- PuLiNaCl5 (C2/c): r²SCAN+rVV10 electron effective mass 16.00 electron masses
- Pb2HgCl4 (C2/m): DFT (r2SCAN) electron effective mass 0.35 electron masses
- HfAg2BaF8 (P2/m): DFT (r2SCAN) electron effective mass 0.60 electron masses
- V2MgCu2O8 (P21/c): DFT (r2SCAN) electron effective mass 25.00 electron masses
- Sr2HFBr2 (P-4m2), on the lattice of Ba2HFBr2: hybrid DFT (HSE06) electron effective mass 0.51 electron masses
- InSiTe3 (C2/m): r²SCAN+rVV10 electron effective mass 0.51 electron masses
- scheelite-type TcAgO4: DFT (r2SCAN) electron effective mass 1.40 electron masses
- CaSiN2 (I-42d): DFT-PBEsol electron effective mass 1.31 electron masses
- C16H4Cl4N4 (P-1), +0.5% biaxial strain in the (010) plane: r²SCAN+D3(BJ) (remark: doubtful) electron effective mass 4.80 electron masses
- RbGdSeS (P2/m): DFT (r2SCAN) (remark: doubtful) electron effective mass 0.52 electron masses
- VMgBO4 (Cmcm): r²SCAN+U electron effective mass 8.20 electron masses
- Sn3ScC3N (Pm): DFT (LDA) electron effective mass 0.55 electron masses
- KSiBO4 (P31c): DFT (r2SCAN) electron effective mass 0.54 electron masses
- KTP-type CsTiO5As: DFT (r2SCAN) electron effective mass 6.00 electron masses
- C8H11Cl2NPtSe (P-1): r²SCAN+rVV10 electron effective mass 2.80 electron masses
- Sb4S3SeTe2 (R3m): AK13 electron effective mass 0.86 electron masses
- AgK4Rb3Br8 (C2/m): r²SCAN+rVV10 electron effective mass 0.43 electron masses
- Sn2Al2O7 (C2/c), on the lattice of Al2Ge2O7: DFT-PBEsol electron effective mass 0.32 electron masses
- NiTl2GeO6 (C2/m): r²SCAN+U electron effective mass 0.21 electron masses
- LiLa2AuO2Te2 (P-4m2): vdW-DF2 (remark: doubtful) electron effective mass 0.23 electron masses
- C16H20N2O (C2): r²SCAN+rVV10 electron effective mass 2.80 electron masses
- CrNbMoO6 (C2/c): r²SCAN+U electron effective mass 2.50 electron masses
- C28H26Pb2 (P-1): rVV10 (remark: doubtful: two programs disagree under rVV10) electron effective mass 2.31 electron masses
- RbMgVBr6 (C2): r²SCAN+U+rVV10 electron effective mass 8.00 electron masses